DFT results

According to r²SCAN, Mg1 Se2 Te2 Zn3 (Pm) has a unit-cell volume of 212.8 Å³, a number of formula units Z of 1 and a volume per atom of 26.60 Å³.